Computed values

formula & symmetry & theory & result \\
\hline
SrSi$_2$O$_5$ & Cmce & DFT-r2SCAN & unit-cell volume (Z = 8) 656.0 Å³ \\
K$_2$CdSnBr$_6$ & R3 & PET-MAD-S 1.6 (machine-learned potential) & unit-cell volume (hexagonal axes) 1037 Å³; number of atoms in the cell 30; volume per atom 34.58 Å³ \\
FeCdGa$_5$ & Ama2 & DFT-PBEsol & unit-cell volume 443.1 Å³; number of atoms in the cell 28; volume per atom 15.82 Å³ \\
FeCo$_5$ & Cmmm & DFT-r2SCAN & unit-cell volume (Z = 2) 131.8 Å³; volume per atom 10.98 Å³ \\
CuGaTi$_2$O$_6$ & P4/mmm & DFT-PBE & unit-cell volume 113.8 Å³; number of atoms in the cell 10 \\
Rb$_2$BaOsO$_6$ & R$\bar{3}$ & DFT-r2SCAN & unit-cell volume (hexagonal axes, 30 atoms) 528.6 Å³; volume per atom 17.62 Å³ \\
ZrAuIn & P4$_2$/mmc & DFT-PBEsol & unit-cell volume (6 atoms) 136.9 Å³ \\
Ag$_3$Pt & Pm$\bar{3}$m & revPBE & unit-cell volume (Z = 1) 70.36 Å³; volume per atom 17.59 Å³ \\
Cs$_6$Co$_3$Br$_{14}$ & P1 & r2SCAN+U+rVV10 & unit-cell volume 871.0 Å³; number of atoms in the cell 23 \\
hP16-WB3 & P63/mmc & DFT-r2SCAN & unit-cell volume (Z = 4) 146.4 Å³; volume per atom 9.150 Å³ \\
Sn$_2$Ge$_2$STe$_3$ & Pm & r2SCAN+rVV10 & unit-cell volume 227.0 Å³; number of atoms in the cell 8; volume per atom 28.37 Å³ \\
La2NbReN6 & R3 & DFT-r2SCAN & unit-cell volume (hexagonal axes, 30 atoms) 394.8 Å³ \\
Al$_2$B$_2$N$_3$As & Pmm2 & rev-vdW-DF2 & unit-cell volume (8 atoms) 103.3 Å³ \\
SrLaNiO$_4$ & I4mm & DFT-r2SCAN & unit-cell volume (14 atoms) 180.6 Å³; volume per atom 12.90 Å³ \\
Ba$_3$Sr$_4$(BO$_3$)$_3$F$_5$ & P6$_3$mc & DFT-r2SCAN & unit-cell volume 703.2 Å³; number of atoms in the cell 48 \\
CrRh$_3$ & Pm$\bar{3}$m & DFT (LDA) & unit-cell volume (4 atoms) 51.16 Å³; volume per atom 12.79 Å³ \\
Hg$_3$Zn$_2$CdS$_3$Se$_3$ & Cm & DFT-HSE06 & unit-cell volume (Z = 2) 611.1 Å³ \\
alpha-cristobalite-like CO$_2$ & - & DFT-PBE & unit-cell volume 93.12 Å³; number of formula units Z 4 \\
KSr$_2$TaO$_5$ & I4/mcm & DFT-r2SCAN & unit-cell volume 596.5 Å³; number of atoms in the cell 36 \\
MgCu & Cmcm & DFT-r2SCAN & unit-cell volume 126.5 Å³; number of atoms in the cell 8 \\
Na$_4$SrP$_2$ & R$\bar{3}$m & DFT-PBEsol & unit-cell volume (hexagonal axes, Z = 3) 491.7 Å³; volume per atom 23.41 Å³ \\
Rb$_2$LiTeH & P4/mmm & DFT-r2SCAN & unit-cell volume (Z = 1) 151.7 Å³ \\
NiAuAg$_3$In & P$\bar{6}$m2 & DFT-PBEsol & unit-cell volume 98.78 Å³; number of formula units Z 1; volume per atom 16.46 Å³ \\
AgPd$_2$Sn & P4mm & DFT-HSE06 & unit-cell volume 69.82 Å³; number of atoms in the cell 4 \\